Formula; Symmetry; Method; Remark; Result
BaCdH4; I41/a; r2SCAN; -; unit-cell volume (24 atoms) 385.0 Å³
orthorhombic YFeO3; Pnma, No. 62; r2SCAN+U; -; unit-cell volume (Z = 4) 225.8 Å³
Ba3Sb2O8; R-3m; PBEsol+D3; -; "unit cell volume (hexagonal axes, Z = 3) 660.6 Å³; volume per atom 16.94 Å³"
Mn3Ir; P6_3/mmc, No. 194; PBEsol; -; "conventional cell volume 90.25 Å³; number of atoms in the cell 8"
FeNi2Au; Immm; r2SCAN; -; "unit cell volume (Z = 36) 1836 Å³; volume per atom 12.75 Å³"
Y2Sc4InN7; R3m, No. 160; PET-MAD-S 1.6 (machine-learned potential); -; "volume of the conventional unit cell (hexagonal axes, 42 atoms) 521.0 Å³; volume per atom 12.40 Å³"
UNiSb2; P4/nmm, No. 129; r2SCAN; "not the ground state; doubtful"; unit-cell volume (Z = 2) 178.4 Å³
Mg8PdPb4; Pm-3m, No. 221; r2SCAN; -; volume of the conventional unit cell (Z = 1) 319.5 Å³
1T-VSe2; -; r2SCAN+D3(BJ); -; volume of the conventional unit cell (3 atoms) 60.96 Å³
HfPdAs; P-62m, No. 189; PET-OMat-S (machine-learned potential); -; volume of the unit cell (Z = 3) 154.7 Å³
LaRh; Cmcm; SCAN; -; cell volume (Z = 4) 187.2 Å³
B1 BeTe; -; PET-OMAD-S (machine-learned potential); -; unit-cell volume (Z = 4) 149.0 Å³
Co2Pt9Cu; P4/mmm; r2SCAN; -; volume of the unit cell (12 atoms) 173.6 Å³
W2Mo2SiGe7; I4mm; HSE06; -; unit cell volume (24 atoms) 352.5 Å³
Ba-I; -; r2SCAN; -; "cell volume 130.1 Å³; number of atoms in the cell 2"
Ru4GeSi3; R3, No. 146; PET-OMAD-S (machine-learned potential); -; volume of the unit cell (hexagonal axes, 24 atoms) 316.1 Å³
AsNF2; Cmc2_1, No. 36; PBEsol+D3(BJ); -; "volume of the conventional unit cell 230.5 Å³; number of formula units Z 4"
Pt4SiGe; Cmmm, No. 65; PBEsol; -; "cell volume 190.3 Å³; number of formula units Z 2; volume per atom 15.86 Å³"
YMgPd6; P4/mmm; LDA; -; "volume of the conventional unit cell 123.1 Å³; number of formula units Z 1"
SnGe3B12; Ima2, No. 46; HSE06; -; "unit cell volume 703.4 Å³; number of formula units Z 4"
Ba2CaSbBr2Cl; P4/mmm, No. 123; MS1; -; "unit-cell volume 285.8 Å³; number of atoms in the cell 7"
Mg7IrPt2; P3m1, No. 156; r2SCAN; -; "volume of the conventional unit cell 188.6 Å³; number of atoms in the cell 10"
BaTaSbO6; P312, No. 149; SevenNet-0 (machine-learned potential); -; "volume of the conventional unit cell 146.6 Å³; number of formula units Z 1; volume per atom 16.29 Å³"
Hf2GeSiO8; I-4m2, No. 119; SevenNet-l3i5 (machine-learned potential); -; "unit-cell volume 273.8 Å³; number of formula units Z 2"
Ca2SbTaO6; P4/mmm, No. 123; MACE-MPA-0 (machine-learned potential); -; unit cell volume (10 atoms) 142.4 Å³
Ta5Mo3; Im-3m, No. 229; EAM (force field); -; unit-cell volume (Z = 2) 272.0 Å³
CdIn2Se4; P-42m; r2SCAN; -; "cell volume 205.4 Å³; number of formula units Z 1"
SnO2; C2/m; PBEsol; -; unit cell volume (18 atoms) 254.6 Å³
Cd3HgZn2S6; Cm, No. 8; Stillinger-Weber (force field); -; "unit-cell volume 554.3 Å³; number of atoms in the cell 24"
Cd2SeS; Pna2_1, No. 33; r2SCAN+rVV10; -; "unit-cell volume 426.7 Å³; number of atoms in the cell 16; volume per atom 26.67 Å³"
Bi2PoSe2; R-3m; r2SCAN+D4; -; "unit-cell volume (hexagonal axes) 479.5 Å³; number of atoms in the cell 15"
WTi4C5; P-6m2, No. 187; MACE-MPA-0 (machine-learned potential); -; unit cell volume (10 atoms) 106.6 Å³